CaAcTcN₄ (space group P2₁/m) by DFT (r2SCAN) -> heat of formation -0.98 eV/atom